First-principles data

| Compound | Space group | Functional | Result |
|---|---|---|---|
| Ca₂RhAl | R3m | r²SCAN+rVV10 | volume of the conventional unit cell (hexagonal axes) 341.0 Å³; number of formula units Z 3 |
| VCr2S6 | P-31m | rVV10 | cell volume V 160.9 Å³; number of formula units Z 1 |